Computed values

* PdSbSe (P2_13, cubic): r2SCAN+rVV10 cell volume 256.9 Å³, number of formula units Z 4
* TiTaAl (P6_3/mmc, hexagonal): PET-OMAD-S (machine-learned potential) unit-cell volume 98.03 Å³, number of atoms in the cell 6, volume per atom 16.34 Å³
* Ni2B (P6_3/mmc, hexagonal): DFT-PBEsol volume of the unit cell 53.76 Å³, number of atoms in the cell 6, volume per atom 8.960 Å³
* Hf2ZrS4Se2 (Cm, monoclinic): r2SCAN+D3(BJ) volume of the unit cell (Z = 2) 422.7 Å³
* Tl2SnHg2Te4 (C2/m, monoclinic): DFT-r2SCAN conventional cell volume (18 atoms) 608.3 Å³, volume per atom 33.79 Å³
* LuScHf2Ge8 (Cm, monoclinic): DFT-r2SCAN unit cell volume 442.5 Å³, number of atoms in the cell 24
* rock-salt HfN (Fm-3m): r2SCAN+rVV10 unit-cell volume 91.40 Å³, number of atoms in the cell 8
* monoclinic ZnWO4: MACE-MPA-0 (machine-learned potential) conventional cell volume 139.2 Å³, number of atoms in the cell 12, volume per atom 11.60 Å³